Calculated properties

Sn3Cu2Au [C2/m] by DFT (PBEsol) => volume of the unit cell (24 atoms) 472.4 Å³, volume per atom 19.68 Å³
CoCu2S3 [Pmmn] by DFT (r2SCAN) => cell volume V 214.5 Å³, number of formula units Z 2
Ag2MgSiSe4 [I-42m] by DFT (PBEsol) => unit cell volume 393.9 Å³, number of atoms in the cell 16, volume per atom 24.62 Å³
Si2BAs [R3m] by r2SCAN+rVV10 => conventional cell volume (hexagonal axes, 12 atoms) 202.0 Å³
CuCo [P2/m] by DFT (PBEsol) => volume of the unit cell 86.85 Å³, number of formula units Z 4
PtGe4 [P4/nbm] by MACE-MPA-0 (machine-learned potential) => volume of the conventional unit cell 186.2 Å³, number of atoms in the cell 10
MoZrPdSe6 [Cm] by r2SCAN+D3(BJ) => unit cell volume 395.0 Å³, number of formula units Z 2
ZnMg2O3 [P-6m2] by DFT (PBEsol) => cell volume (Z = 2) 133.7 Å³, volume per atom 11.14 Å³
MoHfC2 [R-3m] by DFT (PBE) => volume of the unit cell (hexagonal axes) 136.4 Å³, number of formula units Z 3, volume per atom 11.37 Å³
PdTe2 [Pnnm] by PET-OMat-S (machine-learned potential) => unit-cell volume (6 atoms) 156.7 Å³
FeC3O3Se [P-1] by r2SCAN+rVV10 => volume of the unit cell 525.1 Å³, number of atoms in the cell 32
GdAg2In [Fm-3m] by DFT (r2SCAN) => unit-cell volume (16 atoms) 342.2 Å³, volume per atom 21.39 Å³
ZnInNO [Pca21] by DFT (PBEsol) => volume of the unit cell 217.6 Å³, number of formula units Z 4
CuAsSe2 [P-4m2] by DFT (PBEsol) => unit-cell volume 89.32 Å³, number of atoms in the cell 4
Sn2Cu2La3 [Immm] by DFT (r2SCAN) => volume of the unit cell 386.5 Å³, number of formula units Z 2
Cu3Ti2Ta2 [P3m1] by HSEsol => unit cell volume 101.3 Å³, number of formula units Z 1, volume per atom 14.48 Å³
Sm2PdO4 [Cmce] by DFT (r2SCAN) => conventional cell volume (Z = 4) 390.6 Å³, volume per atom 13.95 Å³
AlSc3B [Pm-3m] by DFT (r2SCAN) => volume of the unit cell 100.2 Å³, number of formula units Z 1, volume per atom 20.04 Å³
ZrSe [Cmcm] by hybrid DFT (HSE06) => volume of the unit cell 156.6 Å³, number of atoms in the cell 8, volume per atom 19.58 Å³
NbMg3O5 [P1] by DFT (r2SCAN) => volume of the unit cell 560.0 Å³, number of formula units Z 6
Ag2AsPO6 [C2/m] by DFT (PBEsol) => volume of the conventional unit cell (40 atoms) 482.5 Å³
gamma-Bi2Pt by PET-MAD-S 1.6 (machine-learned potential) => cell volume 239.1 Å³, number of atoms in the cell 9
ScCsSe2 [R-3m] by r2SCAN+rVV10 => cell volume (hexagonal axes) 344.6 Å³, number of formula units Z 3
Ga2Ti3B4 [P-6m2] by DFT (r2SCAN) => conventional cell volume (Z = 1) 104.0 Å³